[optB88-vdW] FeAsSe in P21/c: V/N = 16.4 Å³ per atom
[DFT-r2SCAN] hexagonal Ti2TaGaC2 in P63/mmc, no. 194: ε2^inter(3 eV) = 14, ε2^inter(5 eV) = 13
[r2SCAN+SOC] tetragonal Sr4Bi2O in I4mm, no. 107 (remark: The undoped crystal's own electrons and holes change the coefficient by 10 μV/K or more up to 10¹⁸ per cm³ at 900 K, and the second set's often at heavier doping and lower temperature too. Those values hang on the gap, and on giving electrons and holes the same relaxation time. r2SCAN usually makes a gap too narrow. HSE06 gives these bands a gap of 0.88 eV): undoped electrical conductivity over relaxation time at 600 K = 0.0019 ×10¹⁸ per Ω m s, undoped electrical conductivity over relaxation time at 900 K = 0.041 ×10¹⁸ per Ω m s
[DFT-r2SCAN] orthorhombic Mo3Cr5 in Cmmm, no. 65: Mo 4d contribution to N(EF) in states per eV per Mo atom = 0.23, Cr 3d contribution to N(EF) in states per eV per Cr atom = 0.23
[DFT-HSE06] monoclinic hafnia, Mg-Ta pair (Mg_Hf–Ta_Hf) (remark: shallow levels aren't counted): most negative stable charge state = -3 e
[DFT-r2SCAN] rhombohedral BiGaO3 in R3c, no. 161, at 300 K: frequency at 50% cumulative lattice thermal conductivity for 100 nm grains = 56 cm^-1, frequency at 90% cumulative lattice thermal conductivity for 100 nm grains = 247 cm^-1
[r2SCAN+rVV10] hexagonal silver iodide in P63mc, no. 186: avg. Bader charge (Ag) = 0.31 e, avg. Bader charge (I) = -0.31 e
[DFT-HSE06] orthorhombic barium orthosilicate, Al incorporated on the Si sublattice: 0–0 transition energy for electron capture starting from charge state 0 = 5.42 eV, Franck-Condon shift dFC for capture of an electron by a center of charge 0 = 1.29 eV, mean phonon energy ħω for electron capture at q = 0 = 50 meV, lower-bound estimate of the Huang–Rhys parameter S for electron trapping in charge state 0 = 25.9, classical electron capture barrier ΔEb (initial charge 0) = 3.31 eV, vertical emission energy for radiative electron capture by the 0 state = 4.13 eV
[PBEsol+U] tetragonal Li2MnCl4 in I-4, no. 82, spins parallel: V/N = 23.6 Å³ per atom
[r2SCAN shifted to the HSE06 gap] monoclinic Na2MnNpS4 in P2/m, no. 10: calculated absorption edge offset above Eg = 0.18 eV, direct absorption onset at α = 10 μm⁻¹ = 3.46 eV, α_direct at λ = 589 nm = 0.00 per μm, ideal solar cell efficiency for a 0.5 μm thick absorber with direct absorption only = 17.2 %
[DFT-HSE06] Fr2NaAs in P63/mmc: calculated smallest valence-to-conduction band separation at the same k-point = 0.45 eV, bandgap calculated with spin–orbit coupling (SOC) = 0.24 eV, calculated lowest direct energy gap with spin–orbit effects = 0.35 eV
[DFT-r2SCAN] trigonal AuCu3Sn4 in P-3m1, no. 164, (10-10) surface plane, 3.6 Å film: average distance from each atom to its closest neighbor = 2.586 Å, distance between the top and bottom atomic planes of the slab = 2.099 Å, shortest interatomic distance = 2.538 Å